Simulation summary

r2SCAN run on ZrTiC (Imma) finished: logarithmic mean energy of the phonons that couple in r2SCAN = 28.3 meV, product of λ and the phonons' mean square energy in r2SCAN = 258 meV²
r2SCAN run on CuAlSnSe4 (Imma) finished: electron effective mass = 0.23 m_e
HSE06 run on Cd3Sn (Pm-3m) finished: lowest optical phonon at the zone centre (negative if imaginary) = 42.54 cm⁻¹
PET-OMAD-S+D3(BJ) (machine-learned potential) run on Li2SnI4 (P1), P1 configuration, 62% heteroatomic pairs finished: shear modulus (Hill average) = 8.53 GPa, Young's modulus (Hill average) = 22.53 GPa, highest zone-centre vibration of the computed cell = 274.9 cm⁻¹, energy relative to the C2/m order = 0.454 meV/atom, Poisson's ratio (Hill average) = 0.321, longitudinal speed of sound in a polycrystal = 2.536 km/s
r2SCAN + SOC run on Sr2MgSbAs (Cmc2_1) finished: undoped Seebeck coefficient (600 K) = -330 μV/K, undoped Seebeck coefficient (900 K) = -245 μV/K
r2SCAN run on SrBi2F11 (Ibam) finished: reflectance (450 nm) = 7 %, reflectance (550 nm) = 4 %, reflectance (633 nm) = 3 %, reflectance (650 nm) = 3 %
r2SCAN with HSE06 band edges run on Al17O21N3 (P1), F dopant on an O site (FO), Wyckoff 1a (0.84, 0.58, 0.82), at the chemical potential limit that most favors the defect finished: formation energy with Fermi level at valence band top (charge +1) = -3.00 eV, formation energy with Fermi level at valence band top (charge -1) = 7.97 eV
r2SCAN run on Na3TlO2 (Pnma) finished: isochoric specific heat at 298 K = 0.442 J/(g K)
r2SCAN run on MnIr3 (Pm-3m) finished: unscreened plasma energy of free electrons = 5.59 eV, plasmonic quality −ε1/ε2 at 633 nm = 0.39, sunlight absorbed by an opaque piece = 26 %, daylight through a 10 nm film = 12 %, mean interband ε2 from 800 to 2500 nm = 78
r2SCAN run on MoCo3Ga2 (P4/mmm) finished: resistivity times mean free path along worst axis = 24.6 ×10⁻¹⁶ Ω m²
r2SCAN+rVV10 run on F-43m BeTe(110) on P-4m2 Ga2AsP(100) [zincblende (110)], fit 3 (remark: this method missed its lab check) finished: valence offset (film less substrate) = -0.04 eV, conduction offset (film less substrate) = 0.60 eV
r2SCAN run on Fe3GaGe2 (P6/mmm) finished: surface energy of the lowest termination of the easiest face = 0.95 J/m², work function of the lowest termination of the easiest face = 5.05 eV
r2SCAN run on (110)-oriented TmCd3 surface (Cmcm), Cd-terminated, with Cd and Cd beneath finished: tensile surface stress averaged over directions = 0.7 N/m
r2SCAN+U shifted to the HSE06 gap run on Cs2KFeOF5 (I4mm) finished: refractive index at 589 nm (across c) = 1.57, refractive index at 589 nm (along c) = 1.77
r2SCAN run on SrAu2In3 (C2/m) finished: electrons per atom (filled shells, Au 5d) = 9.6, band centre from the Fermi level (filled shells, Au 5d) = -4.88 eV, electrons per atom (filled shells, In 5s) = 1.3, band centre from the Fermi level (filled shells, In 5s) = -5.55 eV, electrons per atom (filled shells, In 5p) = 2.3, band centre from the Fermi level (filled shells, In 5p) = -3.15 eV
r2SCAN+rVV10 run on Ba2BiAlS5 (Cmc2_1) finished: hole mass (along a) = 0.97 m_e, hole mass (along c) = 1.6 m_e, hole mass (along b) = 2.7 m_e
r2SCAN run on Fe3CoNi2 (Cmmm) finished: calculated band gap = 0.00 eV
rigid-ion Morse (force field) run on ZrSn3O8 (Immm) finished: energy of mixing from SnO2 and ZrO2 in the P42/mnm structure = 2.241 meV/atom
r2SCAN run on LaIrO3 (Pnma), T = 600 K finished: median free path (heat carriers) = 10 nm, median speed (heat carriers) = 2.4 km/s, median lifetime (heat carriers) = 3.7 ps
r2SCAN+rVV10 run on TlAg2RuCl8 (P2/m) finished: electron effective mass = 15.00 m_e
M11 run on ZnHgSSe (P3m1), biaxially strained by -1.5% in the (10-10) plane finished: calculated band gap = 5.59 eV
PET-OMat-S+D3(BJ) (machine-learned potential) run on CuGa3As2Te2 (P-4m2) finished: lowest optical phonon at the zone centre (negative if imaginary) = 48.20 cm⁻¹
r2SCAN run on Ta5Pt (C2/m), ε_biax = +1.5% in the (100) plane, all other strains zero finished: mean distance to the nearest neighbour = 2.849 Å, shortest distance from Ta to its first shell of neighbours = 2.845 Å, longest distance from Ta to its first shell of neighbours = 3.423 Å
r2SCAN run on YAg7Al5 (Imm2) finished: plasma frequency = 4.05 eV, rms Fermi velocity = 5.89 ×10⁵ m/s, resistivity times mean free path = 19.2 ×10⁻¹⁶ Ω m², lowest plasma frequency = 3.93 eV, highest plasma frequency = 4.26 eV, resistivity times mean free path along best axis = 18.6 ×10⁻¹⁶ Ω m²